[r²SCAN shifted to the HSE06 gap] ordered Cd0.5Zn0.5S (Cm): refractive index at long wavelengths = 2.30, electronic permittivity = 5.27, refractive index at 589 nm = 2.43, birefringence at long wavelengths = 0.022, birefringence at 589 nm = 0.022, onset of direct absorption at 1 per μm = 2.61 eV
[r²SCAN+rVV10 shifted to the HSE06 gap] Cl1 H2 I3 La2 (P3m1): refractive index at long wavelengths = 2.16, electronic permittivity = 4.69, refractive index at 589 nm = 2.25, birefringence at long wavelengths = 0.038, birefringence at 589 nm = 0.046, Abbe number = 19
[r²SCAN shifted to the HSE06 gap] P1 S4 Y1 (I41/acd): refractive index at long wavelengths = 2.35, electronic permittivity = 5.54, refractive index at 589 nm = 2.46, birefringence at long wavelengths = 0.049, birefringence at 589 nm = 0.056, Abbe number = 16
[r²SCAN+rVV10 shifted to the HSE06 gap] tin sulfide (Sn2S3) (P21/m): refractive index at long wavelengths = 3.17, electronic permittivity = 10.0, refractive index at 589 nm = 3.78, birefringence at long wavelengths = 0.142, birefringence at 589 nm = 1.048, onset of direct absorption at 1 per μm = 1.21 eV
[r²SCAN shifted to the HSE06 gap] bismuth niobium oxide (Bi3NbO7) (P-1): refractive index at long wavelengths = 2.39, electronic permittivity = 5.72, refractive index at 589 nm = 2.50, birefringence at long wavelengths = 0.045, birefringence at 589 nm = 0.053, Abbe number = 17
[r²SCAN+U shifted to the HSE06 gap] zinc tungsten oxide (Zn2WO4) (C2/c): refractive index at long wavelengths = 2.50, electronic permittivity = 6.26, refractive index at 589 nm = 3.11, birefringence at long wavelengths = 0.225, birefringence at 589 nm = 0.589, onset of direct absorption at 1 per μm = 1.91 eV
[r²SCAN+rVV10 shifted to the HSE06 gap] palladium technetium iodide (PdTcI6) (C2/m): refractive index at long wavelengths = 3.14, electronic permittivity = 9.84, refractive index at 589 nm = 3.18, birefringence at long wavelengths = 0.103, birefringence at 589 nm = 0.473, onset of direct absorption at 1 per μm = 1.18 eV
[r²SCAN+rVV10 shifted to the HSE06 gap] monoclinic K2TeBr6 (P21/c): refractive index at long wavelengths = 2.19, electronic permittivity = 4.79, refractive index at 589 nm = 2.39, birefringence at long wavelengths = 0.007, birefringence at 589 nm = 0.008, Abbe number = 6.5
[r²SCAN+rVV10 shifted to the HSE06 gap] TlLaSiS4 (P21): refractive index at long wavelengths = 2.39, electronic permittivity = 5.71, refractive index at 589 nm = 2.51, birefringence at long wavelengths = 0.042, birefringence at 589 nm = 0.047, Abbe number = 16
[r²SCAN+rVV10 shifted to the HSE06 gap] AgPaSe3 (C2/m): refractive index at long wavelengths = 2.99, electronic permittivity = 8.94, refractive index at 589 nm = 3.72, birefringence at long wavelengths = 0.169, birefringence at 589 nm = 0.324, onset of direct absorption at 1 per μm = 1.79 eV
[r²SCAN+rVV10 shifted to the HSE06 gap] elpasolite Cs2NaErBr6 (remark: 4f levels left out): refractive index at long wavelengths = 1.76, electronic permittivity = 3.10, refractive index at 589 nm = 1.79, Abbe number = 34, onset of direct absorption at 1 per μm = 5.81 eV, computed onset above band gap = 0.19 eV
[r²SCAN shifted to the HSE06 gap] calcium scandium uranium sulfide (Ca2ScUS6) (P21/c): refractive index at long wavelengths = 2.49, electronic permittivity = 6.18, refractive index at 589 nm = 2.67, birefringence at long wavelengths = 0.038, birefringence at 589 nm = 0.058, onset of direct absorption at 1 per μm = 3.02 eV
[r²SCAN+U shifted to the HSE06 gap] MnOF (P41212): refractive index at long wavelengths = 2.16, electronic permittivity = 4.68, refractive index at 589 nm = 2.42, birefringence at long wavelengths = 0.091, birefringence at 589 nm = 0.057, onset of direct absorption at 1 per μm = 2.34 eV
[r²SCAN shifted to the HSE06 gap] Cs2KIn3F12 (R-3m): refractive index at long wavelengths = 1.44, electronic permittivity = 2.08, refractive index at 589 nm = 1.45, birefringence at long wavelengths = 0.018, birefringence at 589 nm = 0.020, Abbe number = 77
[r²SCAN shifted to the HSE06 gap] Cl1 H2 O2 Sm1 (Pnma): refractive index at long wavelengths = 1.81, electronic permittivity = 3.26, refractive index at 589 nm = 1.83, birefringence at long wavelengths = 0.035, birefringence at 589 nm = 0.038, Abbe number = 52
[r²SCAN+rVV10 shifted to the HSE06 gap] Ca(OH)I·4H2O (P-1): refractive index at long wavelengths = 1.70, electronic permittivity = 2.87, refractive index at 589 nm = 1.72, birefringence at long wavelengths = 0.023, birefringence at 589 nm = 0.023, Abbe number = 34